Calculated properties

According to MACE-MPA-0 (machine-learned potential), Mg4GaPb (R-3m) has a cell volume V (hexagonal axes, Z = 3) of 449.3 Å³.
At the MS-B86bl level, Ca2PtNiGe2 (P-4m2) shows a cell volume V of 123.6 Å³, a number of atoms in the cell of 6 and a volume per atom of 20.60 Å³.
At the DFT (LDA) level, RhPtAgAl (F-43m) shows a cell volume V (Z = 4) of 232.7 Å³.
According to DFT-r2SCAN, NaGa2H7 (C2) has a unit-cell volume of 341.4 Å³, a number of formula units Z of 2 and a volume per atom of 17.07 Å³.
According to DFT-r2SCAN, RhNbO4 (I4_1md) has a cell volume V (Z = 4) of 269.0 Å³.
According to DFT-PBEsol, ordered Sn0.25Ge0.75O2 (P2/m) has a conventional cell volume of 121.1 Å³ and a number of atoms in the cell of 12.
At the rev-vdW-DF2 level, Sn4Si4C5Ge3 (P3m1) shows a volume of the conventional unit cell (Z = 1) of 271.0 Å³ and a volume per atom of 16.94 Å³.
According to DFT-PBEsol, BaTm63 (Fm-3m) has a unit cell volume of 7304 Å³ and a number of atoms in the cell of 256.